Calculated properties

| Crystal | Space group | Functional | Remark | Result |
|---|---|---|---|---|
| Ga₂TeS | Fmmm, no. 69 | SevenNet-0 (machine-learned potential) | - | volume of the conventional unit cell 852.8 Å³; number of formula units Z 8; volume per atom 26.65 Å³ |
| MnCdV₂O₇ | C2, no. 5 | CHGNet 0.3.0 (machine-learned potential) | not the ground state | unit cell volume 309.9 Å³; number of formula units Z 2 |